First-principles data

compound & symmetry & method & result \\
\hline
Ta2SiGe3 & No. 5 & DFT (PBEsol) & cell volume 186.8 Å³; number of formula units Z 2; volume per atom 15.57 Å³ \\
ZrGa2O5 & No. 15 & r2SCAN meta-GGA & cell volume 401.3 Å³; number of formula units Z 4 \\
Mg5Se4Te & I-4m2 & DFT (PBE) & cell volume 565.8 Å³; number of atoms in the cell 20; volume per atom 28.29 Å³ \\
TaMg2N3 & No. 15 & HSE06 hybrid DFT & cell volume 293.2 Å³; number of atoms in the cell 24 \\
Zn2AsBr & No. 160 & r2SCAN meta-GGA & cell volume (hexagonal axes) 307.5 Å³; number of formula units Z 3 \\
NaBiO2 & Cc & r2SCAN+rVV10 & cell volume (Z = 4) 242.7 Å³; volume per atom 15.17 Å³ \\
C14 ZrCr2 & P63/mmc & r2SCAN meta-GGA & cell volume (Z = 4) 179.7 Å³ \\
BiOCl & Pnma & PBE+D3(BJ) & cell volume 232.6 Å³; number of atoms in the cell 12 \\